[r2SCAN+U] BiWO2 (space group R-3m, #166): bismuth 6s density of states at the Fermi energy per eV per bismuth atom = 0.026, bismuth 6p density of states at the Fermi energy per eV per bismuth atom = 0.38, tungsten 5d density of states at the Fermi energy per eV per tungsten atom = 0.033, oxygen 2p density of states at the Fermi energy per eV per oxygen atom = 0.015
[DFT (r2SCAN)] Sc4BBr2Cl3 (space group C2/m, #12): scandium 3d density of states at the Fermi energy per eV per scandium atom = 0.91, boron 2p density of states at the Fermi energy per eV per boron atom = 0.052, bromine 4p density of states at the Fermi energy per eV per bromine atom = 0.024, chlorine 3p density of states at the Fermi energy per eV per chlorine atom = 0.033
[DFT (r2SCAN)] Sc4Cu3In (space group R-3m, #166): scandium 3d density of states at the Fermi energy per eV per scandium atom = 0.92, copper 3d density of states at the Fermi energy per eV per copper atom = 0.13, indium 5s density of states at the Fermi energy per eV per indium atom = 0.019, indium 5p density of states at the Fermi energy per eV per indium atom = 0.41